DFT results

ilmenite-type zinc metatitanate (R-3) by HSE06 -> computed band gap 4.83 eV [measured: band gap = 3.1 eV]
MgZrN2 (R-3m) by r²SCAN+rVV10 -> computed band gap 1.41 eV
BiSiF7 (P21) by HSE06 -> computed band gap 7.10 eV
monoclinic Ba2SnIr3O12 (C2) by HSE06 -> computed band gap 1.11 eV
monoclinic Y(SeO4)F (C2/m) by HSE06 -> computed band gap 6.42 eV
trigonal AlBNP (P3m1), (11-20)-oriented surface, 4.7 Å thick film by PBEsol -> computed band gap 1.39 eV
cubic ordered Si0.5Sn0.5 (F-43m), +1.5% biaxial strain in (111), no Poisson relaxation by SCAN0 -> computed band gap 1.60 eV
trigonal AlSiP (P3m1), biaxial ε_∥ = -1.5%, (0001) plane by HSE06 -> computed band gap 1.53 eV